Simulation summary

r2SCAN+U predicts that monoclinic KLiMn(CO3)(PO4) (space group P21, No. 4) has a net spin moment of 0.00 μB per atom. r2SCAN+rVV10 gives monoclinic Rb3LaCe2Se6 (space group C2/m, No. 12) an energy above the hull (EAH) of 0.0 meV per atom, an atomization energy per atom of 4.68 eV atom⁻¹ and a theoretical density of 4.80 g/cc. r2SCAN+U predicts that layered LiCrO2 (space group R-3m) (at 300 K) has a wavenumber below which vibrational modes carry 50% of the heat current of 173 cm⁻¹ and a wavenumber below which vibrational modes carry 90% of the heat current of 312 cm⁻¹. r2SCAN meta-GGA predicts that the monoclinic BaV2O6(20-1) surface (space group C2/m, No. 12) (terminated by O over V) has a Δz of surface O (positive away from the slab center) of -0.03 Å. r2SCAN meta-GGA gives cubic CuInCr4S8 (space group F-43m, No. 216) a theoretical density of 4.18 g/cc, an energy relative to the most stable decomposition products of -42 meV per atom and an atomization energy per atom of 4.11 eV atom⁻¹. r2SCAN+rVV10 predicts that trigonal Na6AlB26N26H6(BH4)3 (space group P3, No. 143) has an energy barrier for interlayer sliding of 0.18 meV/Å^2 and an energy barrier for interlayer sliding at the more resistant gap if two exist of 0.18 meV/Å^2. r2SCAN+U gives rhombohedral CrNb3(PO4)6 (space group R3, No. 146) a heat of formation of -2.68 eV atom⁻¹. HSE06 hybrid DFT predicts that MnFe3(PO4)4 (space group Pm) has a calculated minimum direct energy gap of 2.90 eV. GGA-PBEsol predicts that cubic NaCaCdAs (space group F-43m, No. 216) has a lowest zone-center optical phonon frequency (negative if imaginary) of 70.36 cm⁻¹. a search for surface states (r2SCAN) predicts that InAlP2 (space group Pmn21) (remark: may differ on a face or cut of like energy) has a calculated extension of empty surface states into the gap from the conduction band edge of 0.15 eV, a calculated in-gap extent of occupied surface states above the bulk VBM of 0.00 eV and a calculated energy range of the band gap covered by surface states of 0.15 eV. r2SCAN meta-GGA gives Sc5RhZn4 (space group P4/mmm) a real relative permittivity (n² − k²) at 633 nm of -0.53 and an imaginary permittivity ε″ at 633 nm of 14. r2SCAN meta-GGA predicts that orthorhombic CuPS (space group Pnma, No. 62) has a ⟨V_Bader⟩(Cu) of 13.5 Å³, a ⟨V_Bader⟩(P) of 17.2 Å³ and a ⟨V_Bader⟩(S) of 21.2 Å³. r2SCAN+rVV10 predicts that tetragonal ZnSiAs2(100)/orthorhombic AlInN2(100) [wurtzite (11-20)] has an interface separation energy of 1.38 J m⁻², a smallest cross-interface atomic separation of 1.91 Å and a dipole potential step across the interface of 1.08 eV. r2SCAN+rVV10 gives cubic AcH2(110)/tetragonal CuAlSe2(101) a smallest cross-interface atomic separation of 1.59 Å and a dipole potential step across the interface of -2.37 eV. r2SCAN+rVV10 gives trigonal YMoSbO7 (space group P-3, No. 147) a G-modulus of 23 GPa and an E of 62 GPa. r2SCAN+rVV10 gives monoclinic Pd2HfTe3 (space group P21/m, No. 11) a ħω_p of 2.57 eV, a √⟨v_F²⟩ of 3.20 ×10⁵ m/s, a ρ_0 × λ of 26.2 ×10⁻¹⁶ Ω m², a minimum plasma frequency of 1.43 eV, a largest principal plasma frequency of 3.56 eV and a ρλ product along the best axis of 14.3 ×10⁻¹⁶ Ω m². r2SCAN+rVV10 predicts that K2NaCaBr5 (space group Cmc21) has a closest Na–Br contact distance of 2.72 Å, a closest Ca–Br contact distance of 2.84 Å and a closest K–Br contact distance of 3.18 Å. r2SCAN+rVV10 predicts that hexagonal V2MoS6 (space group P63/mmc, No. 194) (non-spin-polarized) has a theoretical density of 4.11 g/cc, an atomization energy per atom of 4.82 eV atom⁻¹ and a DOS at the Fermi level of 0.731 per eV per atom. r2SCAN+rVV10 predicts that orthorhombic RbNiUSe3 (space group Cmcm, No. 63) has a calculated energy gap including spin-orbit interaction of 0.00 eV. r2SCAN with HSE06 band edges predicts that Zr_Y in rhombohedral Y4Ti3GeO14 (space group R-3m, No. 166) (Wyckoff site 3a, (x, y, z) = (0, 0, 0), atomic chemical potentials minimizing the defect formation energy) (remark: further charges may be stable) has a defect formation energy at mid-gap of -0.12 eV. HSE06 hybrid DFT gives tetragonal Pd8Al (space group I4/mmm, No. 139) a calculated electronic band gap of 0.00 eV. r2SCAN+rVV10 with HSE06 band edges predicts that F-43m GaAs(110) on P41212 SiO2(100) has a valence band offset of GaAs with respect to SiO2 of 3.43 eV and a conduction band offset of GaAs with respect to SiO2 of -2.81 eV. r2SCAN meta-GGA gives cubic MnNiRuSi (space group F-43m, No. 216) a ⟨V_Bader⟩(Mn) of 9.6 Å³, a ⟨V_Bader⟩(Ni) of 11.5 Å³, a ⟨V_Bader⟩(Ru) of 16.3 Å³ and a ⟨V_Bader⟩(Si) of 11.8 Å³. r2SCAN+U predicts that triclinic Bi6FeNb3O18 (space group P1, No. 1) has an elastic modulus c44 of 50.7 GPa, an elastic modulus c55 of 61.0 GPa, an elastic modulus c66 of 45.1 GPa, an elastic modulus c14 of -2.5 GPa, an elastic modulus c15 of -3.3 GPa and an elastic modulus c16 of 3.6 GPa.